Computed values

MgZnO₂ in #156
functional: DFT (PBE)
unit cell volume: 98.29 Å³
number of atoms in the cell: 8

TiNbMo₄ in #10
functional: DFT (PBE)
cell volume V: 96.80 Å³
number of atoms in the cell: 6
volume per atom: 16.13 Å³

Zn3Ge5Te9 in P3m1
functional: r2SCAN+rVV10
volume of the unit cell (17 atoms): 467.7 Å³

CaMoO₄ in #14
functional: PET-OMat-S (machine-learned potential)
unit cell volume (Z = 4): 811.1 Å³

SrPtAs in #194
functional: rSCAN
unit cell volume: 142.8 Å³
number of formula units Z: 2
volume per atom: 23.79 Å³

cubic KTaO₃
functional: DFT-LDA
volume of the unit cell: 61.86 Å³
number of atoms in the cell: 5

PdAgZn₂ in #225
functional: HSE06 hybrid DFT
conventional cell volume: 240.4 Å³
number of formula units Z: 4
volume per atom: 15.02 Å³

Cs2MoOCl5 in I4mm
functional: DFT (PBEsol)
unit cell volume: 522.9 Å³
number of atoms in the cell: 18

Cd2HgF6 in C2/c
functional: DFT-LDA
unit cell volume (Z = 4): 461.5 Å³

Sr₂SnSeS₃ in #40
functional: r2SCAN+rVV10
cell volume (Z = 4): 775.3 Å³

BaAu2InBi in I-4m2
functional: PET-OMat-S (machine-learned potential)
cell volume V (Z = 2): 288.0 Å³

Mg₄V₂O₉ in #165
functional: PET-MAD-S 1.6 (machine-learned potential)
volume of the conventional unit cell: 298.0 Å³
number of atoms in the cell: 30

ZrVGe in #129
functional: DFT (PBEsol)
unit-cell volume: 98.61 Å³
number of formula units Z: 2
volume per atom: 16.44 Å³

PdAu3Ag in P3m1
functional: DFT (PBE)
unit cell volume (5 atoms): 99.61 Å³
volume per atom: 19.92 Å³

Be₂Cd₂S₃Te in #160
functional: r2SCAN meta-GGA
cell volume (hexagonal axes): 525.3 Å³
number of formula units Z: 3
volume per atom: 21.89 Å³

SiC in #187
functional: PET-MAD-S 1.6 (machine-learned potential)
cell volume V (Z = 1): 17.31 Å³

Rb2Cu2TiS4 in P42/mcm
functional: r2SCANh
conventional cell volume: 416.2 Å³
number of atoms in the cell: 18

MoMnP in #62
functional: r2SCAN meta-GGA
unit cell volume (Z = 4): 152.5 Å³

Ta₆BSi₂ in #189
functional: PET-OMat-S (machine-learned potential)
unit cell volume (Z = 1): 139.7 Å³
volume per atom: 15.52 Å³

BaPbTe₂ in #166
functional: rMS-RPBEl
conventional cell volume (hexagonal axes): 479.7 Å³
number of atoms in the cell: 12

Hf2InGa in P4/mmm
functional: MS2
volume of the conventional unit cell: 76.75 Å³
number of atoms in the cell: 4

Ca₃ZnO in #74
functional: r2SCAN+rVV10
cell volume: 437.4 Å³
number of atoms in the cell: 20

Hf₂Zr₂N₃ in #12
functional: r2SCAN meta-GGA
volume of the conventional unit cell (Z = 2): 189.6 Å³

LaSbTe in #62
functional: r2SCAN meta-GGA
volume of the conventional unit cell: 381.8 Å³
number of formula units Z: 4

Ti₇AlH₂ in #225
functional: r2SCAN meta-GGA
cell volume V: 552.0 Å³
number of formula units Z: 4

HfNbBC in #63
functional: r2SCAN meta-GGA
unit cell volume (Z = 4): 193.6 Å³

Mo₂O₂ICl₇ in #1
functional: vdW-DF-C09
cell volume V (12 atoms): 271.3 Å³

In₂Ga₂TeSe₂S in #8
functional: r2SCAN+D3(BJ)
unit cell volume: 445.6 Å³
number of formula units Z: 2

MgAgAsO₄ in #63
functional: MACE-MPA-0+D3(BJ) (machine-learned potential)
conventional cell volume (28 atoms): 343.8 Å³
volume per atom: 12.28 Å³

MAX-phase Nb₂GaC
functional: OFR2
unit cell volume: 114.1 Å³
number of formula units Z: 2
volume per atom: 14.26 Å³

Sc₄PdZn₂Al in #166
functional: r2SCAN meta-GGA
cell volume (hexagonal axes): 444.7 Å³
number of atoms in the cell: 24

Ba₃Bi₂O₆ in #139
functional: r2SCAN meta-GGA
volume of the conventional unit cell (22 atoms): 425.3 Å³